## cesium lead bromide (I4/mcm)
r2SCAN results
remark: doubtful: it includes the strain energy of another functional's geometry
E − E(Pm-3m): -9.29 meV per atom